crystal; space group; method; result
In3YSb2S6; Cm; hybrid DFT (HSE06); volume of the conventional unit cell (Z = 2) 652.7 Å³
tetragonal intermetallic Pd5CuHg3; I4mm; DFT (r2SCAN); volume of the conventional unit cell (18 atoms) 293.8 Å³
Lu3In3SiF22; Fm-3m; DFT (r2SCAN); "volume of the conventional unit cell 3786 Å³; number of formula units Z 8"
PdPtNi4B2; Amm2; PET-OMat-S (machine-learned potential); "volume of the conventional unit cell 169.6 Å³; number of atoms in the cell 16"
monoclinic Ga8Al2N4As5P; Pm; SevenNet-l3i5 (machine-learned potential); "volume of the conventional unit cell 364.1 Å³; number of atoms in the cell 20"
monoclinic Os2NBr8; C2/m; r2SCAN+rVV10; volume of the conventional unit cell (22 atoms) 646.8 Å³
cubic scandium lead tantalum sulfide (ScPb2TaS6); Fm-3m; MACE-MPA-0 (machine-learned potential); "volume of the conventional unit cell 934.9 Å³; number of atoms in the cell 40; volume per atom 23.37 Å³"
rhombohedral MoTeS; R3m; r2SCAN+rVV10; "volume of the conventional unit cell (hexagonal axes) 191.5 Å³; number of formula units Z 3"